rev-vdW-DF2 gives 1T''-VTe2 in C2/m a unit-cell volume (Z = 6) of 435.5 Å³. PET-OMat-S (machine-learned potential) gives CoSi in Pmmn a cell volume (Z = 2) of 44.67 Å³. DFT (PBE) predicts that NbAg in Pmma has a cell volume V (4 atoms) of 71.22 Å³. DFT (PBEsol) predicts that LaNi₃B₄O₁₂ in R32 has a unit cell volume (hexagonal axes, 60 atoms) of 573.0 Å³ and a volume per atom of 9.549 Å³. DFT (r2SCAN) gives TaTiSi in P3₂12 a volume of the unit cell of 143.1 Å³ and a number of atoms in the cell of 9. DFT (r2SCAN) gives BaFe₂S₃ in Amm2 a cell volume V of 538.6 Å³ and a number of formula units Z of 4. WC gives MgLaZnIn2 in I4mm a unit cell volume (10 atoms) of 237.6 Å³. PET-OMAD-S (machine-learned potential) gives Ba₃Mg₂ in P-3m1 a volume of the unit cell of 231.4 Å³, a number of atoms in the cell of 5 and a volume per atom of 46.29 Å³. PET-OMat-S (machine-learned potential) predicts that Cd₃Cu₃S₂Se₄ in P-3m1 has a unit-cell volume (12 atoms) of 231.2 Å³. PET-OMat-S (machine-learned potential) gives CoNiSi₂ in P2₁ a volume of the unit cell (8 atoms) of 88.68 Å³. MACE-MPA-0+D3(BJ) (machine-learned potential) gives wurtzite CuI in P63mc a unit cell volume (4 atoms) of 106.4 Å³. DFT (PBEsol) gives MgZn2Se3 in P-4m2 a cell volume V (Z = 2) of 282.7 Å³.